Simulation summary

r2SCAN+U gives RbFeReO5 in C2/m a maximum local magnetic moment of 3.71 μB, a μ_0M_s of 0.00 T and a min(E_non-FM) − EFM of -25 meV per magnetic atom. r²SCAN gives RaBa2FeO5 in I4/mcm a V/N of 17.6 Å³/atom. GGA-PBEsol gives ZnSnN2 in R3m, no. 160 (-1% (0001) biaxial strain) a strain energy of 2.827 meV atom⁻¹ and an average in-plane normal stress (+ tensile, − compressive) of -3.241 GPa. revPBE predicts that B1 BaS (-0.75% (111) biaxial strain) has an electron band mass of 0.45 m_0. r2SCAN+rVV10 gives Cs2TcBr4Cl in P4/mmm, no. 123 a crystal density of 4.15 g cm⁻³, an energy relative to competing phases of 102 meV atom⁻¹, an E_coh per atom of 3.32 eV atom⁻¹ and a D(EF) of 0.16 per eV per atom. SevenNet-l3i5 (machine-learned potential) predicts that VNbCN in P3m1, no. 156 has a lowest ω_opt(Γ) (< 0 if imaginary) of 167.8 cm^-1. GGA-PBEsol predicts that WMoCGe in P3m1, no. 156 has a crystal density of 11.86 g cm⁻³, an average nearest-neighbor distance ⟨dNN⟩ of 2.293 Å, a unit cell dimension a of 2.986 Å, a c of 6.608 Å and a mean distance between the germanium site and the 6 closest atoms of 2.589 Å. r²SCAN gives WGeV in I4mm, no. 107 a V/N of 14.4 Å³/atom. r²SCAN gives Rb4WRe2O12 in P-3 a static dielectric constant of 6.1. r²SCAN predicts that BaEuF4 in R-3m, no. 166 has a crystal density of 5.61 g cm⁻³, an energy relative to competing phases of 15 meV atom⁻¹ and an E_coh per atom of 5.41 eV atom⁻¹. HSEsol predicts that a free-standing 2D crystal of MgCl2 has a calculated bandgap energy of 7.44 eV. SevenNet-0 (machine-learned potential) gives chalcopyrite ZnSnSb2 (-1.2% (001) biaxial strain) a V/N of 32.4 Å³/atom. r²SCAN gives AlSb2O6 in P42/mnm, no. 136 a crystal density of 5.99 g cm⁻³, an energy relative to competing phases of 149 meV atom⁻¹, an E_coh per atom of 4.75 eV atom⁻¹ and a D(EF) of 0.21 per eV per atom. HSE predicts that Fr2PoI4Br2 in I4/mmm, no. 139 has a calculated bandgap energy of 2.33 eV. PET-OMAD-S (machine-learned potential) gives NbSb2 in C2/m, no. 12 (-1.2% (010) biaxial strain) a strain energy of 3.983 meV atom⁻¹ and an average in-plane normal stress (+ tensile, − compressive) of -2.437 GPa. HSE gives VBO4 in I41/amd, no. 141 a calculated minimum direct band gap of 2.43 eV.